DFT results

Task: estimate the r²SCAN result for WMo in Imma.
Answer: average net Bader charge per W atom -0.08 e and average net Bader charge per Mo atom 0.08 e